Calculated properties

| Formula | Space group | Method | Net magnetic moment [μB per formula unit] |
|---|---|---|---|
| Al3Mo4B4 | Immm | r²SCAN | 0.00 |
| MgPbAg2Se4 | I-4 | r²SCAN+rVV10 | 0.00 |